| Compound | Symmetry | Functional | Result |
|---|---|---|---|
| Fe2Co2PtNi | P4/mmm, tetragonal | EAM (force field) | unit cell volume (Z = 1) 69.21 Å³; volume per atom 11.53 Å³ |
| BaLaAgSi3 | Fmmm, orthorhombic | DFT-r2SCAN | unit cell volume 1173 Å³; number of formula units Z 8; volume per atom 24.44 Å³ |
| SbAgSn2Al2 | P-6m2, hexagonal | DFT-PBE | cell volume 137.9 Å³; number of formula units Z 1; volume per atom 22.99 Å³ |
| AgAsO2 | C2, monoclinic | SevenNet-l3i5+D3(BJ) (machine-learned potential) | volume of the unit cell (Z = 4) 259.8 Å³ |
| Mo5As4 | I4/m, tetragonal | PET-OMat-S (machine-learned potential) | unit cell volume (18 atoms) 308.8 Å³ |
| Sc2BN3 | P-3m1, trigonal | SevenNet-0 (machine-learned potential) | cell volume V (6 atoms) 53.21 Å³ |
| PdAl2 | Fm-3m, cubic | MS2 | cell volume V (Z = 4) 205.1 Å³; volume per atom 17.09 Å³ |
| Y2BiTe | P4/mmm | DFT-r2SCAN | volume of the conventional unit cell (Z = 1) 121.7 Å³ |